Computed values

- PdAuGe2 in P-3m1: r2SCAN imaginary part of the interband dielectric function at 0.5 eV 49, imaginary part of the interband dielectric function at 0.75 eV 44, imaginary part of the interband dielectric function at 1 eV 41, imaginary part of the interband dielectric function at 1.25 eV 44, imaginary part of the interband dielectric function at 1.5 eV 30, imaginary part of the interband dielectric function at 2 eV 20
- Ca2MgCu3As4 in P-4m2: r2SCAN imaginary part of the interband dielectric function at 0.5 eV 5.0, imaginary part of the interband dielectric function at 0.75 eV 6.0, imaginary part of the interband dielectric function at 1 eV 4.3, imaginary part of the interband dielectric function at 1.25 eV 3.2, imaginary part of the interband dielectric function at 1.5 eV 3.9, imaginary part of the interband dielectric function at 2 eV 6.2
- Hf4NiP in P4/mcc: r2SCAN imaginary part of the interband dielectric function at 0.5 eV 84, imaginary part of the interband dielectric function at 0.75 eV 55, imaginary part of the interband dielectric function at 1 eV 48, imaginary part of the interband dielectric function at 1.25 eV 31, imaginary part of the interband dielectric function at 1.5 eV 22, imaginary part of the interband dielectric function at 2 eV 20
- NiCuSn2 in P21/m: r2SCAN imaginary part of the interband dielectric function at 0.5 eV 81, imaginary part of the interband dielectric function at 0.75 eV 69, imaginary part of the interband dielectric function at 1 eV 59, imaginary part of the interband dielectric function at 1.25 eV 35, imaginary part of the interband dielectric function at 1.5 eV 25, imaginary part of the interband dielectric function at 2 eV 22